DFT results

## FeCo8Ir2 in C2/m
r2SCAN results
volume: 11.7 Å³/atom